DFT results

La<sub>5</sub>Ge<sub>2</sub>C<sub>2</sub> (space group Pbam)
functional: r2SCAN
remark: without LO-TO splitting
highest Γ-point phonon frequency: 1231 1/cm

FeW<sub>2</sub>V<sub>5</sub> (space group I4/mmm)
functional: r2SCAN with spin–orbit coupling
magnetic anisotropy constant K: -2.16 MJ/m³
magnetic anisotropy ΔE: -0.25 meV per magnetic atom